* MoGaAl [I4_1md]: HSE06 unit cell volume 357.8 Å³, number of atoms in the cell 24
* BaPm2F8 [C2/m]: r2SCAN unit cell volume 330.0 Å³, number of formula units Z 2
* TaNb2C3 [I4/mmm]: PBEsol unit cell volume 131.9 Å³, number of atoms in the cell 12
* La2NF2Br [P-6m2]: PET-MAD-S 1.6 (machine-learned potential) unit cell volume (Z = 2) 252.4 Å³, volume per atom 21.03 Å³
* Ti2TaRu3 [P4/mmm]: PET-OMAD-S (machine-learned potential) unit cell volume (Z = 1) 87.49 Å³
* Hf2Al2C [R-3m]: LDA unit cell volume (hexagonal axes) 255.9 Å³, number of atoms in the cell 15
* R8 Si [R-3]: PET-MAD-S 1.6 (machine-learned potential) unit cell volume (hexagonal axes, 24 atoms) 436.6 Å³
* BaAg2S2 [P-3m1]: PBE unit cell volume (5 atoms) 121.7 Å³